At the BEEF-vdW level, tetragonal intermetallic Co2PtNiAl2 (space group P4mm) shows a single-crystal elastic constant C13 of 154.7 GPa, a single-crystal elastic constant C33 of 216.0 GPa, a single-crystal elastic constant C44 of 132.5 GPa, a maximum local spin moment of 1.328 Bohr magnetons, a VRH Poisson's ratio of 0.294 and an aggregate compressional wave velocity V_P of 5.517 km/s.
According to GGA-PBEsol, rhombohedral intermetallic LaRhNiZn (space group R3m) has a single-crystal elastic constant C13 of 50.38 GPa, a single-crystal elastic constant C33 of 127.7 GPa, a single-crystal elastic constant C44 of 17.27 GPa, a direction-averaged Drude plasma frequency of 4.307 eV, an in-plane Drude plasma frequency of 4.730 eV and a c-axis unscreened plasma energy of 3.304 eV.
At the GGA-PBEsol level, rhombohedral intermetallic BaLa2Fe (space group R-3m) shows a single-crystal elastic constant C13 of 12.70 GPa, a single-crystal elastic constant C33 of 33.73 GPa, a single-crystal elastic constant C44 of 5.86 GPa, a VRH Poisson's ratio of 0.325, an aggregate compressional wave velocity V_P of 2.331 km/s and a polycrystalline transverse sound velocity of 1.188 km/s.
At the GGA-PBEsol level, Pb7S2Se2Te3 (space group R-3m) shows a single-crystal elastic constant C13 of 39.79 GPa, a single-crystal elastic constant C33 of 71.81 GPa, a single-crystal elastic constant C44 of 47.13 GPa, a VRH Poisson's ratio of 0.261, an aggregate compressional wave velocity V_P of 3.303 km/s and a polycrystalline transverse sound velocity of 1.878 km/s.